formula; space group; method; m_e* (DOS) [mₑ]; conduction band effective density of states N_c at 300 K [cm^-3]; energy distance from the lowest conduction band to the next [eV]; hole effective mass m_p* [mₑ]; hole DOS effective mass [mₑ]; effective density of states at the valence band edge at 300 K [cm^-3]
monoclinic Ca₂Si₅N₈; Cc; DFT-r2SCAN; 0.58; 1.1e+19; 0.60; 3.6; 5.9; 3.6e+20
tetragonal Mg₂Cd₃TeS₄; I4̄m2; r2SCAN+rVV10; 0.19; 2.1e+18; 1.55; 0.58; 3.6; 1.7e+20